Simulation summary

Compound  Space group  Theory  Result
La₂TiRh₃Ge₄ (lanthanum titanium rhodium germanide)  P-4m2  r²SCAN  volume of the unit cell (10 atoms) 191.8 Å³
blue gold (AuIn₂)  -  r²SCAN+SOC  volume of the unit cell 281.3 Å³; number of atoms in the cell 12
Cu16In8GaAl7Se16S16  P1  r²SCANh  unit cell volume (64 atoms) 1365 Å³
BCN  P-3m1  r²SCAN  cell volume V (12 atoms) 70.80 Å³
monoclinic calcium pyroniobate  -  r²SCAN  volume of the conventional unit cell 559.7 Å³; number of atoms in the cell 44
MgZnHgCl₆ (magnesium zinc mercury chloride)  Cm  r²SCAN+D3(BJ)  unit cell volume 415.3 Å³; number of formula units Z 2
LiCd₂AlS₄ (lithium cadmium aluminum sulfide)  I-42m  r²SCAN  cell volume 360.8 Å³; number of atoms in the cell 16
calcium telluride  P6₃/mmc  vdW-DF3-opt1  cell volume 126.5 Å³; number of formula units Z 2
C5H8Cl3MnNO  P21/c  r²SCAN+rVV10  unit cell volume (76 atoms) 916.6 Å³
gallium antimonide  -  BLYP  conventional cell volume (Z = 4) 257.0 Å³
ZnRh₂O₅ (zinc rhodium oxide)  P6₃/mmc  r²SCAN  unit cell volume (16 atoms) 190.9 Å³
LaPd₂As₂ (lanthanum palladium arsenide)  P4/mmm  GGA-PBE  cell volume (5 atoms) 100.9 Å³; volume per atom 20.17 Å³